Calculated properties

r²SCAN gives a neutral Re vacancy in Ho2ReC2 in Pnma (Re-rich) a ΔE_f without atomic relaxation of 5.97 eV.

r²SCAN gives La2CuSn in P21/m a ρλ product along the least favorable axis of 54.5 ×10⁻¹⁶ Ω m² and a transport spin polarisation of 42 %.

r²SCAN gives MoRh2Pt2 in C2/m an unscreened free-electron (Drude) plasma energy of 4.93 eV, a lowest bare plasma energy over all polarisations of 4.52 eV, a plasmonic figure of merit −ε′/ε″ at 633 nm of 0.32, an absorptance averaged over the solar spectrum in the opaque limit of 27 %, a visible transmittance T_vis at a film thickness of 10 nm of 8 % and a bandwidth of hyperbolic dispersion of 0.00 eV.

r2SCAN+rVV10 with HSE06 band edges predicts that O on S's site in α-SnS in Pnma (in the growth that favours it most) has a formation energy (E_F = E_g/2) of 0.73 eV.

r²SCAN gives MnGaSn in I4/mmm an electronic DOS at the Fermi energy of 0.45 per eV per atom.

HSE06 predicts that C5H13KN2O9P2 in P-1 has a calculated bandgap of 5.47 eV.

PBEsol predicts that MnReIr8 in P4/m has a volume of 13.9 A^3/atom.

r2SCAN+U predicts that Mn2InTaO6 in R3 has an rms vibrational amplitude of manganese in the c direction at 298 K of 0.092 Å, a u_rms,⊥c(Mn, 298 K) of 0.078 Å, an rms vibrational amplitude of indium in the c direction at 298 K of 0.068 Å, a u_rms,⊥c(In, 298 K) of 0.063 Å, an rms vibrational amplitude of tantalum in the c direction at 298 K of 0.061 Å and a u_rms,⊥c(Ta, 298 K) of 0.059 Å.

r²SCAN gives Au2Zn3 in Cmcm an Au 5d orbital occupancy per atom of 9.8, a DOS-weighted average of E − E_F over occupied Au 5d states of -5.22 eV, a Zn 3d orbital occupancy per atom of 10 and a DOS-weighted average of E − E_F over occupied Zn 3d states of -7.89 eV.

r2SCAN+rVV10 gives the (10-14) surface of Y2BiSb in R-3m (outermost layer Y2BiSb, subsurface Y2BiSb) a half the trace of the surface stress tensor (tensile positive) of 1.1 N/m.

r²SCAN predicts that chalcopyrite ZnGeAs2 in I-42d has a calculated bandgap of 0.60 eV. Experiment gives ZnGeAs2 (I-42d) a band gap of 1.15 eV.

r²SCAN predicts that Rb4Mo5O15(SeO3)2·2H2O in C2 has a Rb 4p orbital occupancy per atom of 6.0, a rubidium 4p band centre (filled states only, valence band top at zero) of -8.49 eV, a Mo 4d orbital occupancy per atom of 3.4, a molybdenum 4d band centre (filled states only, valence band top at zero) of -4.00 eV, a H 1s orbital occupancy per atom of 0.4 and a hydrogen 1s band centre (filled states only, valence band top at zero) of -6.46 eV.

r2SCAN+SOC predicts that Tl2PtBr4Cl2 in I4/mmm has a volume of 29.2 A^3/atom.

r²SCAN gives perovskite YGaO3 in Pnma (at 600 K) a phonon thermal conductivity of 3.8 W m⁻¹ K⁻¹, a monoisotopic lattice thermal conductivity of 3.8 W m⁻¹ K⁻¹, a lattice thermal conductivity of a polycrystal with 100 nm grains of 3.1 W m⁻¹ K⁻¹, a lattice contribution to the thermal diffusivity of 1.1 mm²/s, a constant-volume heat capacity of 3.53 MJ/(m³ K) and a heat-capacity-weighted phonon–phonon linewidth in per cent of frequency of 5.2.

r²SCAN gives a film of Pb on AlAs(110) an interfacial energy of 0.78 J m-2.

r2SCAN with HSE06 band edges predicts that interstitial Sc in rock-salt ScN in Fm-3m (in the growth that favours it most) (remark: further charges may be stable) has a formation energy (E_F = E_g/2) of 4.99 eV.